Simulation summary

GGA-PBEsol predicts that RuAl2 in Fddd (-1% biaxial strain in the (001) plane) (remark: without LO-TO splitting) has a highest phonon wavenumber at q = 0 (without LO–TO splitting) of 474 cm-1.

PET-MAD-S 1.6 (machine-learned potential) predicts that tetragonal BaAgCuSb$_{2}$ in P4/nmm (remark: without LO-TO splitting) has a highest phonon wavenumber at q = 0 (without LO–TO splitting) of 178 cm-1.

LDA gives trigonal Li$_{2}$HfI$_{6}$ in P$\bar{3}$1m (remark: without LO-TO splitting) a highest phonon wavenumber at q = 0 (without LO–TO splitting) of 259 cm-1.

HSE gives IrPt4 in I4/m (+2% uniaxial strain along [110], other dimensions held) (remark: without LO-TO splitting) a highest phonon wavenumber at q = 0 (without LO–TO splitting) of 172 cm-1.

GGA-PBEsol gives orthorhombic Ti$_{4}$Pt$_{4}$Sn$_{3}$Si in Amm2 (remark: without LO-TO splitting) a highest phonon wavenumber at q = 0 (without LO–TO splitting) of 314 cm-1.

LDA predicts that tetragonal GeTe$_{3}$ in P4/mmm (remark: without LO-TO splitting) has a highest phonon wavenumber at q = 0 (without LO–TO splitting) of 166 cm-1.

r²SCAN predicts that hcp Hf in P6$_{3}$/mmc (remark: without LO-TO splitting) has a highest phonon wavenumber at q = 0 (without LO–TO splitting) of 95 cm-1.

HSE gives tetragonal TiPd$_{5}$P in P4/mmm (remark: without LO-TO splitting) a highest phonon wavenumber at q = 0 (without LO–TO splitting) of 329 cm-1.

r²SCAN predicts that orthorhombic Ca$_{3}$ZnO$_{4}$ in Cmmm (ε_[001] = -1.6%, uniaxial) (remark: without LO-TO splitting) has a highest phonon wavenumber at q = 0 (without LO–TO splitting) of 532 cm-1.

GGA-PBEsol gives tetragonal MgBePb$_{2}$As$_{4}$ in I$\bar{4}$ (remark: without LO-TO splitting) a highest phonon wavenumber at q = 0 (without LO–TO splitting) of 505 cm-1.

HSEsol predicts that Ta3Rh in Fm-3m (remark: without LO-TO splitting) has a highest phonon wavenumber at q = 0 (without LO–TO splitting) of 202 cm-1.

GGA-PBEsol predicts that rhombohedral CaZnO$_{2}$ in R$\bar{3}$m (remark: without LO-TO splitting) has a highest phonon wavenumber at q = 0 (without LO–TO splitting) of 761 cm-1.